Simulation summary

According to r2SCAN with HSE06 band edges, a Cr-for-Ge substitution in alpha-cristobalite GeO2 (P41212) has a zero phonon line (electron capture at charge +1) of 3.01 eV.

At the r2SCAN with HSE06 band edges level, O vacancy in AgMgVO4 (Pnma) (site 4c at 0.38 0.25 0.71) (remark: further charges may be stable) shows a zero phonon line (hole capture at charge 0) of 2.00 eV, a relaxation energy (hole capture at charge 0) of 0.87 eV, a mean phonon energy (hole capture at charge 0) of 37 meV, a classical barrier to nonradiative capture (hole capture at charge 0) of 0.36 eV, an emission peak if radiative (hole capture at charge 0) of 1.13 eV and an emission width at 300 K (hole capture at charge 0) of 0.54 eV.